Simulation summary

With r²SCAN, we obtain for BiAl(PO4)2 in C2/m (remark: has imaginary modes) a largest imaginary phonon frequency of -72 cm^-1, a largest phonon frequency in the Brillouin zone of 1270 cm^-1 and a highest Γ-point LO phonon wavenumber of 1270 cm^-1.